F6Fe2K (#129) / r²SCAN+U / volumetric mass density 3.41 g/cm3 / energy above the lowest-energy combination of other phases 8 meV/atom